Computed values

amorphous Ge25In13Se62
functional: r2SCAN+rVV10
remark: a learned potential made the glass
density: 4.772 g/cm³
Young's modulus: 24.718 GPa
mean coordination: 3.012
mean bond length: 2.513 Å
formation energy: -0.320 eV/atom